DFT results

Task: estimate the DFT (PBEsol) result for Hf2ZnN (Cmcm, #63).
Answer: Debye temperature (elastic) 391.8 K

Q: What does DFT (PBEsol) give for NbMn2Ga (Fm-3m, #225) (keeping the MoMn2Ga lattice)?
A: The Debye temperature (elastic) is 508.6 K.

Q: What does DFT (PBEsol) give for ScInN2 (Pmn2_1, #31) (SL with (m, n) = (2, 2))?
A: The Debye temperature (elastic) is 402.4 K.

Task: estimate the DFT (r2SCAN) result for SrSi4O9 (C2, #5).
Answer: Debye temperature (elastic) 707.7 K

Task: estimate the DFT (PBEsol) result for CrTa4VB6 (P2/m, #10).
Answer: Debye temperature (elastic) 572.9 K

Task: estimate the DFT (r2SCAN) result for SrLi2Ni (Cmcm, #63) (keeping the SrLi2Pd lattice).
Answer: Debye temperature (elastic) 247.5 K

Q: What does DFT (PBEsol) give for VMo2 (C2/m, #12)?
A: The Debye temperature (elastic) is 462.1 K.

Task: estimate the PET-OMat-S (machine-learned potential) result for Fe3Ni5 (P2/m, #10).
Answer: Debye temperature (elastic) 452.1 K

Task: estimate the DFT (PBEsol) result for HgZn3Se4 (P-4m2, #115).
Answer: Debye temperature (elastic) 228.9 K

Q: What does PET-OMAD-S (machine-learned potential) give for SrSnS2 (R-3m, #166)?
A: The Debye temperature (elastic) is 293.3 K.

Task: estimate the DFT (PBEsol) result for Mg2ZnCdSn2O8 (Imm2, #44).
Answer: Debye temperature (elastic) 455.6 K

Task: estimate the DFT (PBEsol) result for MgLa2Pt2Al3 (Cm, #8).
Answer: Debye temperature (elastic) 245.4 K

Q: What does PET-OMAD-S (machine-learned potential) give for Zr2Ta2Pt4SiGe3 (Pm, #6) (SL with (m, n) = (1, 1))?
A: The Debye temperature (elastic) is 298.4 K.

Q: What does DFT (PBEsol) give for NaAg2AlCl6 (R3, #146)?
A: The Debye temperature (elastic) is 197.8 K.

Q: What does DFT (PBEsol) give for V4Co (Fmmm, #69) (pressure: 12 GPa)?
A: The Debye temperature (elastic) is 392.4 K.

Q: What does DFT (PBEsol) give for Ni2GaP (P2_1/c, #14)?
A: The Debye temperature (elastic) is 423.9 K.

Task: estimate the DFT (PBEsol) result for Sc3Au2Zn2In2 (Cm, #8) (keeping the Sc3Au2Al2Zn2 lattice).
Answer: Debye temperature (elastic) 310.5 K

Q: What does DFT (PBEsol) give for TiFeMo (Imma)?
A: The Debye temperature (elastic) is 407.6 K.

Task: estimate the DFT (PBEsol) result for VRh5 (Cmmm).
Answer: Debye temperature (elastic) 525.9 K

Q: What does hybrid DFT (HSE06) give for MgLi2SiSe4 (Pmn21)?
A: The Debye temperature (elastic) is 250.0 K.

Task: estimate the MACE-MPA-0 (machine-learned potential) result for Li3Ag3In2Al4Se12 (I-4, #82).
Answer: Debye temperature (elastic) 216.0 K

Task: estimate the optPBE-vdW result for Ta2WAl (P4/mmm, #123).
Answer: Debye temperature (elastic) 315.0 K

Q: What does hybrid DFT (HSE06) give for Nb3Al5As (C2, #5)?
A: The Debye temperature (elastic) is 500.9 K.

Task: estimate the DFT (PBEsol) result for TaRh2Al (I4/mmm, #139).
Answer: Debye temperature (elastic) 361.7 K